formula  space group  theory  remark  result
MgAl2SiC3  No. 59  r²SCAN  -  volume of the conventional unit cell 306.9 Å³; number of atoms in the cell 28
Cu2CdSiSTe3  No. 8  r²SCAN  -  volume of the unit cell 408.6 Å³; number of atoms in the cell 16; volume per atom 25.54 Å³
LiVO3  C2/c  GGA-PBE  -  volume of the conventional unit cell 491.6 Å³; number of atoms in the cell 40
In3Ga  No. 65  PET-OMat-S (machine-learned potential)  -  cell volume 203.1 Å³; number of atoms in the cell 8; volume per atom 25.38 Å³
Ir5Ag  P4/mmm  HSEsol  -  unit cell volume (Z = 1) 85.43 Å³
TaReS2Se2  P-6m2  PBE+D3(BJ)  -  cell volume V 116.0 Å³; number of atoms in the cell 6
Ga2SiS  No. 122  r²SCAN  doubtful: two programs disagree under PBEsol  cell volume V (Z = 4) 343.8 Å³
Sc2Bi  No. 139  r²SCAN  -  unit cell volume (Z = 2) 145.2 Å³; volume per atom 24.20 Å³
Ga4Fe4N  No. 139  MACE-MPA-0 (machine-learned potential)  -  cell volume V 222.3 Å³; number of atoms in the cell 18
RbLiY2O4  No. 160  r²SCAN  -  conventional cell volume (hexagonal axes) 364.8 Å³; number of atoms in the cell 24; volume per atom 15.20 Å³
Nb2Mn  No. 140  GGA-PBEsol  -  cell volume 186.4 Å³; number of atoms in the cell 12; volume per atom 15.53 Å³
TiSiO4  No. 65  SevenNet-l3i5+D3(BJ) (machine-learned potential)  -  conventional cell volume (12 atoms) 109.9 Å³
RuB  P63/mmc  GGA-PBEsol  -  unit cell volume (4 atoms) 39.96 Å³
Y2Ni2Si  No. 71  r²SCAN  -  unit cell volume (Z = 2) 177.7 Å³
Cs2BaHg2F4  P-1  r2SCAN+rVV10  -  unit cell volume (Z = 2) 488.3 Å³; volume per atom 27.13 Å³
KB3O5  No. 14  rVV10  -  unit cell volume (Z = 12) 1304 Å³; volume per atom 12.07 Å³
AlB3As4  No. 25  LDA  -  volume of the unit cell (8 atoms) 152.8 Å³
Ta2W2Ru  C2/m  PET-MAD-S 1.6 (machine-learned potential)  -  cell volume 161.9 Å³; number of atoms in the cell 10
RbLuTe2  No. 194  GGA-PBEsol  -  conventional cell volume 278.0 Å³; number of atoms in the cell 8
KUCuTe3  No. 63  GGA-PBEsol  -  cell volume V 732.2 Å³; number of atoms in the cell 24
La2C2Cl  No. 12  r2SCAN+rVV10  -  cell volume V 405.6 Å³; number of atoms in the cell 20
Cd3Zn3S2Te4  No. 8  PET-OMAD-S (machine-learned potential)  -  unit cell volume (24 atoms) 666.9 Å³
RbMnCl4  No. 123  r2SCAN+U  -  cell volume (Z = 1) 178.4 Å³
CoAg7  No. 69  r²SCAN  -  unit-cell volume 535.1 Å³; number of formula units Z 4